Pt(110) contact on cubic ZnS(110) by r²SCAN+rVV10 with HSE06 band edges (remark: this method failed a lab check: a barrier's change between two metals on one substrate) -> n-type SBH 1.30 eV, p-type SBH 2.11 eV [measured: Pt on ZnS: Schottky barrier for electrons 1.84 eV (300 K, vacuum cleaved, photoresponse)]
HfTe3(001) contact on Lu2Si2O7(010) by r²SCAN+rVV10 with HSE06 band edges (remark: this method failed a lab check: a barrier's change between two metals on one substrate) -> n-type SBH 5.06 eV, p-type SBH 1.66 eV
I4/mcm Ni2B(101) on P-3m1 CaZn2As2(10-11) by r²SCAN+rVV10 with HSE06 band edges (remark: this method failed a lab check: a barrier's change between two metals on one substrate) -> n-type SBH 1.12 eV, p-type SBH 0.0975 eV
Ti(10-10) contact on RbLaSe2(10-14) by r²SCAN+rVV10 with HSE06 band edges (remark: this method failed a lab check: a barrier's change between two metals on one substrate) -> n-type SBH 0.34 eV, p-type SBH 2.53 eV